Simulation summary

Task: estimate the MACE-MPA-0 (machine-learned potential) result for Ca2PdSn3 [Cm].
Answer: cell volume (12 atoms) 310.7 Å³ and volume per atom 25.89 Å³